{"formula": "Pm-3m LuMg(100) on I41md TaP(001)", "xc": "r²SCAN+rVV10", "contact potential [eV]": -1.31}